First-principles data

Formula & Symmetry & Theory & Result \\
\hline
CuBe2CoO4 & R-3m & r2SCAN+U & cell volume (hexagonal axes, Z = 3) 199.2 Å³; volume per atom 8.300 Å³ \\
Ta₅Mo & P-3m1 & EAM (force field) & cell volume 105.2 Å³; number of atoms in the cell 6 \\
LiHF2 & R-3m & PBEsol & cell volume (hexagonal axes, Z = 3) 100.9 Å³ \\
Ir₂NbGa & I4/mmm & r2SCAN & cell volume (Z = 2) 120.2 Å³ \\
Sc₄Pb₂C & I4/mmm & r2SCAN & cell volume (Z = 2) 302.3 Å³ \\
C14 Laves phase KAg₂ & - & r2SCAN & cell volume (Z = 4) 289.1 Å³ \\
Pb₂BiCl & P6₃/mmc & r2SCAN+rVV10 & cell volume 258.5 Å³; number of formula units Z 2 \\
La6C2BiSb & Fm-3m & HSE06 & cell volume (40 atoms) 1123 Å³ \\
Ti4RuFe3 & P4/mmm & r2SCAN & cell volume (8 atoms) 105.2 Å³ \\
rock-salt AgBr & Fm-3m & LDA & cell volume 174.4 Å³; number of formula units Z 4 \\
K₂SF₆ & Fm-3m & PBEsol & cell volume (Z = 4) 553.8 Å³ \\
Sr₂SnTiO₆ & Fm-3m & SevenNet-0 (machine-learned potential) & cell volume (40 atoms) 523.2 Å³ \\
Bi₂ScAlO₆ & P4/mmm & PBE & cell volume 121.6 Å³; number of formula units Z 1 \\
CuCo₅ & C2/m & LDA & cell volume 121.8 Å³; number of atoms in the cell 12; volume per atom 10.15 Å³ \\
AlBAs₂ & P-4m2 & AM05 & cell volume 72.04 Å³; number of formula units Z 1; volume per atom 18.01 Å³ \\
Mn2FePdNi2 & P4mm & r2SCAN & cell volume (6 atoms) 77.18 Å³ \\
Ag2CdHfSe2Te2 & Fmm2 & r2SCAN+rVV10 & cell volume 962.5 Å³; number of atoms in the cell 32 \\
RbMn₃O₆ & C2/m & r2SCAN+U & cell volume (20 atoms) 298.2 Å³ \\
CuAg3Si2Se6 & P1 & PBEsol & cell volume (12 atoms) 275.3 Å³ \\
CoCuFe4O8 & F-43m & MACE-MPA-0 (machine-learned potential) & cell volume 630.5 Å³; number of formula units Z 4 \\
YBiV₂O₈ & I-4m2 & AM05 & cell volume 335.6 Å³; number of atoms in the cell 24 \\
PdGaAl & I4mm & r2SCAN+D3(BJ)-ATM & cell volume 88.86 Å³; number of formula units Z 2; volume per atom 14.81 Å³ \\
Bi12SiO20 & I23 & rVV10 & cell volume (Z = 2) 1074 Å³ \\
K₃P & Fm-3m & PBEsol & cell volume (16 atoms) 482.6 Å³ \\
Al₈SiO₁₄ & Pmc2₁ & r2SCAN & cell volume 519.3 Å³; number of atoms in the cell 46 \\
Zr₈MnRu₃O₂ & R-3m & r2SCAN & cell volume (hexagonal axes, 84 atoms) 1420 Å³ \\
LaTa₂Sn₂ & I4/mmm & r2SCAN & cell volume (Z = 2) 240.5 Å³; volume per atom 24.05 Å³ \\
TiTaCo₂Al₂ & Pm & PBEsol & cell volume (6 atoms) 81.68 Å³ \\
ZnS & P4₂/mnm & r2SCAN & cell volume (Z = 4) 164.2 Å³ \\
MoSn₂ & P6₂22 & PBEsol & cell volume (9 atoms) 172.1 Å³; volume per atom 19.12 Å³ \\
SrUF₆ & P4₂/m & r2SCAN+rVV10 & cell volume (16 atoms) 241.3 Å³ \\
fluorite-type CoSi2 & Fm-3m & r2SCAN & cell volume 150.1 Å³; number of atoms in the cell 12 \\